According to r2SCAN+rVV10, PbCdIn₂Cl₆ (P4mm) has an avg. Bader charge (Pb) of 1.34 e, an avg. Bader charge (Cd) of 1.22 e, an avg. Bader charge (In) of 0.82 e and an avg. Bader charge (Cl) of -0.70 e. At the r2SCAN level, HfNi₆Ga₆ (Immm) shows an avg. Bader charge (Hf) of 1.64 e, an avg. Bader charge (Ni) of -0.38 e and an avg. Bader charge (Ga) of 0.10 e. At the r2SCAN+U level, VOF₂ (P1) shows an avg. Bader charge (V) of 2.30 e, an avg. Bader charge (O) of -0.89 e and an avg. Bader charge (F) of -0.71 e. According to r2SCAN+rVV10, Sn₂PoS₆ (P3̄1m) has an avg. Bader charge (Sn) of 1.67 e, an avg. Bader charge (Po) of 1.48 e and an avg. Bader charge (S) of -0.80 e. At the r2SCAN+rVV10 level, C₇H₁₆ClNO₄ (P2₁) shows an avg. Bader charge (C) of 0.38 e, an avg. Bader charge (H) of 0.25 e, an avg. Bader charge (O) of -1.19 e, an avg. Bader charge (N) of -1.12 e and an avg. Bader charge (Cl) of -0.75 e. According to r2SCAN+rVV10, RbLiIn2I8 (P-3) has an avg. Bader charge (Rb) of 0.89 e, an avg. Bader charge (Li) of 0.91 e, an avg. Bader charge (In) of 1.14 e and an avg. Bader charge (I) of -0.51 e. According to r2SCAN, MnS₂ (P2₁/c) has an avg. Bader charge (Mn) of 0.95 e and an avg. Bader charge (S) of -0.47 e. At the r2SCAN level, Zr₂Au (I4/mmm) shows an avg. Bader charge (Au) of -1.54 e. At the r2SCAN level, Mg2Zn11 (Pm-3) shows an avg. Bader charge (Mg) of 1.59 e and an avg. Bader charge (Zn) of -0.29 e. At the r2SCAN level, TiTaAlC (P6₃mc) shows an avg. Bader charge (Ti) of 1.44 e, an avg. Bader charge (Ta) of 1.05 e, an avg. Bader charge (Al) of -0.48 e and an avg. Bader charge (C) of -2.01 e. At the r2SCAN level, ScCoRuP2 (I-4m2) shows an avg. Bader charge (Sc) of 1.62 e, an avg. Bader charge (Co) of 0.02 e, an avg. Bader charge (Ru) of -0.38 e and an avg. Bader charge (P) of -0.63 e. According to r2SCAN, Sr₃Au₂Zn (Pnma) has an avg. Bader charge (Sr) of 1.29 e, an avg. Bader charge (Au) of -1.73 e and an avg. Bader charge (Zn) of -0.42 e. At the r2SCAN+rVV10 level, Cu₂HgSnTeSe₃ (Cm) shows an avg. Bader charge (Cu) of 0.37 e, an avg. Bader charge (Hg) of 0.33 e, an avg. Bader charge (Sn) of 1.09 e, an avg. Bader charge (Te) of -0.30 e and an avg. Bader charge (Se) of -0.62 e. According to r2SCAN+U+rVV10, Mn₃VBr₈ (R3̄m) has an avg. Bader charge (Mn) of 1.35 e, an avg. Bader charge (V) of 1.35 e and an avg. Bader charge (Br) of -0.67 e. According to r2SCAN, Cs₂MgH₄ (Pnma) has an avg. Bader charge (Cs) of 0.80 e, an avg. Bader charge (Mg) of 1.60 e and an avg. Bader charge (H) of -0.80 e. According to r2SCAN, Hf₆PdCu (I4/mmm) has an avg. Bader charge (Hf) of 0.45 e, an avg. Bader charge (Pd) of -1.61 e and an avg. Bader charge (Cu) of -1.08 e. At the r2SCAN+U level, LiFeGaF₆ (P4₂nm) shows an avg. Bader charge (Li) of 0.93 e, an avg. Bader charge (Fe) of 1.62 e, an avg. Bader charge (Ga) of 2.21 e and an avg. Bader charge (F) of -0.79 e. According to r2SCAN+rVV10, C₂₇H₂₈AsI₂PPd (P1) has an avg. Bader charge (Pd) of 0.04 e, an avg. Bader charge (C) of -0.13 e, an avg. Bader charge (As) of 0.99 e, an avg. Bader charge (P) of 1.84 e, an avg. Bader charge (H) of 0.05 e and an avg. Bader charge (I) of -0.43 e. According to r2SCAN, La₂Cu₄Zn₃Al (P4̄m2) has an avg. Bader charge (La) of 1.49 e, an avg. Bader charge (Cu) of -0.80 e, an avg. Bader charge (Zn) of -0.22 e and an avg. Bader charge (Al) of 0.87 e. At the r2SCAN level, Hf₂ZrRhAu₂Al₃ (Amm2) shows an avg. Bader charge (Hf) of 1.72 e, an avg. Bader charge (Zr) of 1.67 e, an avg. Bader charge (Rh) of -3.65 e, an avg. Bader charge (Au) of -2.97 e and an avg. Bader charge (Al) of 1.50 e. According to r2SCAN, La9In2Al (P4/mmm) has an avg. Bader charge (La) of 0.56 e, an avg. Bader charge (In) of -1.71 e and an avg. Bader charge (Al) of -1.63 e. At the r2SCAN level, BaAl2 (C2/m) shows an avg. Bader charge (Ba) of 1.11 e and an avg. Bader charge (Al) of -0.56 e. At the r2SCAN level, TiCoC (P6̄2m) shows an avg. Bader charge (Ti) of 1.56 e, an avg. Bader charge (Co) of 0.01 e and an avg. Bader charge (C) of -1.57 e. According to r2SCAN, Ag₁₅In₄Sb (P4/mmm) has an avg. Bader charge (Ag) of -0.11 e, an avg. Bader charge (In) of 0.44 e and an avg. Bader charge (Sb) of -0.05 e.